Simulation summary

Calculations on Si–La–O–N glass (27.9 at.% Si, 8.8 at.% La, 51.9 at.% O and 11.4 at.% N) with r2SCAN+rVV10 (remark: a learned potential made the glass) yield a mean Born effective charge (BEC) on lanthanum atoms of 3.90 e, a mean Born effective charge (BEC) on nitrogen atoms of -2.25 e, a mean Born effective charge (BEC) on oxygen atoms of -1.91 e and a mean Born effective charge (BEC) on silicon atoms of 3.24 e.